DFT (r2SCAN) gives the Mg-Ag-Ga compound Mg6AgGa5 (Cmmm) an absorption of a small sphere in water (400 to 700 nm) of 9.4 μm²/μm³ and an absorption of a small sphere in water (700 to 1350 nm) of 1.5 μm²/μm³.
DFT (r2SCAN) gives the Ta-Au compound Ta3Au4 (I4/mmm) an absorption of a small sphere in water (400 to 700 nm) of 12 μm²/μm³ and an absorption of a small sphere in water (700 to 1350 nm) of 4.9 μm²/μm³.
DFT (r2SCAN) predicts that the tantalum gold sulfide Ta5AuS (F-43m) has an absorption of a small sphere in water (400 to 700 nm) of 11 μm²/μm³ and an absorption of a small sphere in water (700 to 1350 nm) of 4.3 μm²/μm³.
DFT (r2SCAN) gives Au3Sb2 (Ibam) an absorption of a small sphere in water (400 to 700 nm) of 14 μm²/μm³ and an absorption of a small sphere in water (700 to 1350 nm) of 3.4 μm²/μm³.
DFT (r2SCAN) gives the Ca-Pt-Ga-Al compound CaPtGa2Al (Imm2) an absorption of a small sphere in water (400 to 700 nm) of 20 μm²/μm³ and an absorption of a small sphere in water (700 to 1350 nm) of 4.8 μm²/μm³.
DFT (r2SCAN) gives the Sr-Pd-Cu compound Sr2Pd5Cu5 (Pmmm) an absorption of a small sphere in water (400 to 700 nm) of 17 μm²/μm³ and an absorption of a small sphere in water (700 to 1350 nm) of 4.0 μm²/μm³.
DFT (r2SCAN) predicts that Y3IrPtAgIn3 (P-6) has an absorption of a small sphere in water (400 to 700 nm) of 16 μm²/μm³ and an absorption of a small sphere in water (700 to 1350 nm) of 5.5 μm²/μm³.
DFT (r2SCAN) predicts that Ni8Ge2Si (Immm) has an absorption of a small sphere in water (400 to 700 nm) of 22 μm²/μm³ and an absorption of a small sphere in water (700 to 1350 nm) of 4.0 μm²/μm³.
DFT (r2SCAN) gives the Au-Sn compound AuSn (Fddd) an absorption of a small sphere in water (400 to 700 nm) of 9.0 μm²/μm³ and an absorption of a small sphere in water (700 to 1350 nm) of 1.8 μm²/μm³.
DFT (r2SCAN) predicts that the titanium molybdenum boride TiMoB (Cmcm) has an absorption of a small sphere in water (400 to 700 nm) of 11 μm²/μm³ and an absorption of a small sphere in water (700 to 1350 nm) of 4.1 μm²/μm³.
DFT (r2SCAN) gives CoIr (P-6m2) an absorption of a small sphere in water (400 to 700 nm) of 8.7 μm²/μm³ and an absorption of a small sphere in water (700 to 1350 nm) of 2.8 μm²/μm³.
DFT (r2SCAN) gives the Ni-Ir-Sn compound Ni2IrSn4 (C2/m) an absorption of a small sphere in water (400 to 700 nm) of 13 μm²/μm³ and an absorption of a small sphere in water (700 to 1350 nm) of 6.2 μm²/μm³.
DFT (r2SCAN) predicts that the hafnium titanium indium nitride HfTiInN (P-3m1) has an absorption of a small sphere in water (400 to 700 nm) of 14 μm²/μm³ and an absorption of a small sphere in water (700 to 1350 nm) of 4.7 μm²/μm³.
DFT (r2SCAN) predicts that CeIrSi3 (I4mm) has an absorption of a small sphere in water (400 to 700 nm) of 12 μm²/μm³ and an absorption of a small sphere in water (700 to 1350 nm) of 4.1 μm²/μm³.
DFT (r2SCAN) predicts that Ni8Al2Sb (C2/m) has an absorption of a small sphere in water (400 to 700 nm) of 23 μm²/μm³ and an absorption of a small sphere in water (700 to 1350 nm) of 5.0 μm²/μm³.
DFT (r2SCAN) gives Hf3TiSn2C2 (P3m1) an absorption of a small sphere in water (400 to 700 nm) of 13 μm²/μm³ and an absorption of a small sphere in water (700 to 1350 nm) of 6.9 μm²/μm³.
DFT (r2SCAN) predicts that VCrNiIr (Pmmm) has an absorption of a small sphere in water (400 to 700 nm) of 7.6 μm²/μm³ and an absorption of a small sphere in water (700 to 1350 nm) of 3.4 μm²/μm³.
DFT (r2SCAN) predicts that TiRuPt (Cm) has an absorption of a small sphere in water (400 to 700 nm) of 7.4 μm²/μm³ and an absorption of a small sphere in water (700 to 1350 nm) of 3.1 μm²/μm³.
DFT (r2SCAN) predicts that IrCuSn4 (I4/mcm) has an absorption of a small sphere in water (400 to 700 nm) of 9.3 μm²/μm³ and an absorption of a small sphere in water (700 to 1350 nm) of 2.9 μm²/μm³.
DFT (r2SCAN) gives YPt2Al3 (C2/m) an absorption of a small sphere in water (400 to 700 nm) of 26 μm²/μm³ and an absorption of a small sphere in water (700 to 1350 nm) of 4.5 μm²/μm³.
DFT (r2SCAN) gives the Ag-Zn-Ga compound Ag2Zn5Ga4 (C2/m) an absorption of a small sphere in water (400 to 700 nm) of 6.2 μm²/μm³ and an absorption of a small sphere in water (700 to 1350 nm) of 1.7 μm²/μm³.
DFT (r2SCAN) gives the Nb-Mo-Ru compound Nb4MoRu3 (Pmmm) an absorption of a small sphere in water (400 to 700 nm) of 7.7 μm²/μm³ and an absorption of a small sphere in water (700 to 1350 nm) of 3.7 μm²/μm³.
DFT (r2SCAN) predicts that the Sr-Au-Al compound Sr2AuAl3 (Fmmm) has an absorption of a small sphere in water (400 to 700 nm) of 33 μm²/μm³ and an absorption of a small sphere in water (700 to 1350 nm) of 5.6 μm²/μm³.
DFT (r2SCAN) gives the zirconium zinc boride Zr6Zn23B (Fm-3m) an absorption of a small sphere in water (400 to 700 nm) of 12 μm²/μm³ and an absorption of a small sphere in water (700 to 1350 nm) of 3.7 μm²/μm³.
DFT (r2SCAN) predicts that the lanthanum cobalt gallium nitride LaCoGaN (P4/nmm) has an absorption of a small sphere in water (400 to 700 nm) of 23 μm²/μm³ and an absorption of a small sphere in water (700 to 1350 nm) of 6.2 μm²/μm³.
DFT (r2SCAN) predicts that the Y-Pt-Au-Al compound Y2Pt3AuAl4 (P-4m2) has an absorption of a small sphere in water (400 to 700 nm) of 30 μm²/μm³ and an absorption of a small sphere in water (700 to 1350 nm) of 5.1 μm²/μm³.
DFT (r2SCAN) predicts that La4Pt2In5 (P2/m) has an absorption of a small sphere in water (400 to 700 nm) of 20 μm²/μm³ and an absorption of a small sphere in water (700 to 1350 nm) of 5.5 μm²/μm³.
DFT (r2SCAN) gives the scandium vanadium gold nitride Sc2VAuN (P4/mmm) an absorption of a small sphere in water (400 to 700 nm) of 19 μm²/μm³ and an absorption of a small sphere in water (700 to 1350 nm) of 5.3 μm²/μm³.
DFT (r2SCAN) gives Ta4Nb5Mo (P4/mmm) an absorption of a small sphere in water (400 to 700 nm) of 14 μm²/μm³ and an absorption of a small sphere in water (700 to 1350 nm) of 5.1 μm²/μm³.
DFT (r2SCAN) predicts that Zr4BN (Imma) has an absorption of a small sphere in water (400 to 700 nm) of 20 μm²/μm³ and an absorption of a small sphere in water (700 to 1350 nm) of 5.2 μm²/μm³.
DFT (r2SCAN) predicts that the Zn-In-Ga compound Zn2In3Ga4 (C2/m) has an absorption of a small sphere in water (400 to 700 nm) of 4.6 μm²/μm³ and an absorption of a small sphere in water (700 to 1350 nm) of 1.2 μm²/μm³.
r2SCAN+rVV10 predicts that CsRhIrSb2 (I-4m2) has an absorption of a small sphere in water (400 to 700 nm) of 16 μm²/μm³ and an absorption of a small sphere in water (700 to 1350 nm) of 5.8 μm²/μm³.